First-principles data

compound	space group	system	theory	remark	result
LuMnO$_3$	Pnma	-	r²SCAN+U+rVV10	-	density 8.47 g/cm3; E$_{hull}$ (compound itself excluded from the hull) 21 meV per atom
LiMn$_2$O$_6$P	P$\bar{1}$	-	r²SCAN+U	-	density 3.87 g/cm3; E$_{hull}$ (compound itself excluded from the hull) 67 meV per atom
K$_2$LiO$_4$V	C2	-	PBE	-	enthalpy of formation -2.22 eV/atom
antiperovskite CInTi$_3$	Pm$\bar{3}$m	-	rev-vdW-DF2	-	calculated band gap E$_g$ 0.00 eV
CaCsSb	P4/nmm	-	HSE06 under pressure (with r²SCAN's cells and pressures)	-	HSE06 bandgap deformation potential dE_g/dlnV -4.40 eV; volume deformation potential a$_V$ of the smallest direct HSE06 gap -4.67 eV
LaMgZn$_2$	Fm$\bar{3}$m	-	r2SCAN	-	density 5.54 g/cm3; E$_{hull}$ (compound itself excluded from the hull) -19 meV per atom; cohesive energy per atom 2.49 eV/atom; N(E$_F$) 0.39 per eV per atom
ZnAl2Te4	Fd-3m	-	HSE06+D3	-	enthalpy of formation -0.50 eV/atom
HfReW	Cmcm	-	r2SCAN	-	density 17.16 g/cm3; E$_{hull}$ (compound itself excluded from the hull) -15 meV per atom; cohesive energy per atom 7.61 eV/atom; N(E$_F$) 0.58 per eV per atom
DyLiTe$_2$	P2/m	-	HSE06	4f levels left out	calculated direct band gap 1.86 eV
Cs$_4$O$_5$U	I4	-	r²SCAN+rVV10	-	shear elastic modulus 14 GPa; E 36 GPa
InGaS2	R3m	-	PET-OMAD-S+D3(BJ) (machine-learned potential)	-	C$_{44}$ 15.89 GPa; ν (Hill average) 0.265
LaZn2Sb2	P-3m1	no spin	r2SCAN	-	density 6.45 g/cm3; cohesive energy per atom 2.98 eV/atom; N(E$_F$) 0.34 per eV per atom
Ag$_2$O$_9$Ra$_5$	I4/mmm	-	r2SCAN	-	density 8.58 g/cm3; E$_{hull}$ (compound itself excluded from the hull) 62 meV per atom; cohesive energy per atom 4.18 eV/atom; N(E$_F$) 0.28 per eV per atom
MoSe$_4$Te$_4$W$_3$	P3m1	-	HSEsol	-	calculated E$_g$^dir 0.927 eV
AuCl$_6$LuNa$_2$	P2$_1$/c	-	r2SCAN	-	volume 28.0 Å3/atom
BaCd$_2$P$_2$	P$\bar{3}$m1	-	r²SCAN+rVV10	-	volume 25.4 Å3/atom
F$_2$O$_4$Ti$_3$	P4/mmm	-	r²SCAN+rVV10	-	density 4.32 g/cm3; cohesive energy per atom 6.50 eV/atom; N(E$_F$) 0.307 per eV per atom
ordered Sn$_{0.125}$Si$_{0.875}$	I$\bar{4}$2m	-	PBEsol	-	volume 21.5 Å3/atom
AsTiZr	I4/mmm	-	PBEsol+DMFT at 600 K with a fixed double counting, paramagnetic	-	paramagnetic DMFT band gap 0.0 eV; DMFT mass enhancement 1/Z 1.2; coefficient of the T-linear electronic heat capacity per formula unit in DMFT 4.4 mJ/(mol K²); largest DMFT instantaneous local moment m$_{inst}$ along the spin quantisation axis 1.65 μ_B; maximum persistent local moment μ$_{loc}$ (one Cartesian component, paramagnetic DMFT) 0.2 μ_B
ZrNbMo4	P4/mmm	-	r2SCAN	-	calculated band gap E$_g$ 0.00 eV
GeSSe$_3$Sr$_3$	R3m	-	HSE06	-	calculated direct band gap 1.68 eV
Na2PtF6	P321	-	HSE06	-	calculated band gap E$_g$ 5.03 eV
ordered PbTe$_{0.5}$Se$_{0.5}$	R$\bar{3}$m	-	r²SCAN+rVV10	-	net magnetization 0.00 μB per atom
MnP-type NiSi	Pnma	(001) surface, 14.0 Å thin film	r2SCAN	doubtful: it includes the strain energy of another functional's geometry	γ$_{surf}$ 2.09 J/m2